DFT results

| formula | space group | case | theory | result |
|---|---|---|---|---|
| Ag3Sn2Ge3P6 | I-43m, #217 | electrons | HSE06 + spin-orbit coupling | maximum S²σ/τ at 300 K 10 ×10¹⁰ W/(m K² s); maximum S²σ/τ at 600 K 26 ×10¹⁰ W/(m K² s); maximum S²σ/τ at 900 K 45 ×10¹⁰ W/(m K² s) |
| InAlSe3 (indium aluminum selenide) | C2/m, #12 | at p = 6 GPa | r²SCAN0 | calculated minimum vertical band gap 2.250 eV |